compound  space group  theory  absolute local spin moment on Am including SOC [Bohr magnetons]  net spin moment μ_S from a spin-orbit calculation [μB per formula unit]
AmO2(H2AsO4)2·H2O  C2/c, monoclinic  r2SCAN+rVV10  2.42  2.88